Q: What does r2SCAN+U give for LiO12V8 (space group Cc, no. 9)?
A: The formation energy from the elements is -2.5 eV/atom.

Task: estimate the r²SCAN result for Al11Ti4Zn (space group P4mm, no. 99).
Answer: bare Drude plasma energy 3.56 eV, lowest of the three principal unscreened plasma energies 2.46 eV, energy of the lowest plasmon mode 16.46 eV, αs (opaque sample) 44 %, daylight transmission at 10 nm thickness 17 % and bandwidth of hyperbolic dispersion 0.00 eV

Q: What does r²SCAN give for GeMn3N (space group I4/mcm, no. 140)?
A: The nitrogen site moment is -0.03 μ_B.

Task: estimate the r2SCAN+rVV10 result for RbInOSe (space group Pmc21).
Answer: closest In–O contact distance 2.04 Å, closest In–Se contact distance 2.61 Å and closest Rb–O contact distance 2.81 Å

Task: estimate the HSE result for Cd3Hg2S8Zn3 (space group P3m1, no. 156) (at 4.5 GPa).
Answer: lowest ω_opt(Γ) (< 0 if imaginary) 15.84 1/cm

Task: estimate the r2SCAN+rVV10 result for SiTe (space group Cmc21).
Answer: κL along a at 300 K (BTE, r2SCAN) 13.23 W m⁻¹ K⁻¹, lattice thermal conductivity along the b axis at 300 K (BTE, r2SCAN) 1.57 W m⁻¹ K⁻¹, lattice thermal conductivity κL in the c direction at 300 K from the phonon BTE with the r2SCAN functional 13.85 W m⁻¹ K⁻¹, mean free path above which phonons carry half of the heat at 300 K (Boltzmann transport, r²SCAN) 27.7 nm, isotropic average of the lattice thermal conductivity tensor at 300 K without isotopic disorder (phonon Boltzmann equation, r2SCAN meta-GGA) 10.06 W m⁻¹ K⁻¹ and Γ_4ph/Γ_total of heat-carrying phonons at 300 K (r2SCAN, BTE) 9.8 %

Q: What does r2SCAN+rVV10 give for SbTe4Th5 (space group P4/mmm, no. 123)?
A: The theoretical band gap Eg is 0.0 eV.

Q: What does r²SCAN give for PdPtZr4 (space group Cmmm, no. 65)?
A: The bare Drude plasma energy is 4.20 eV, the lowest of the three principal unscreened plasma energies is 3.93 eV, the energy of the lowest plasmon mode is 12.77 eV, the −ε1/ε2 at 633 nm is 0.15, the αs (opaque sample) is 38 % and the daylight transmission at 10 nm thickness is 19 %.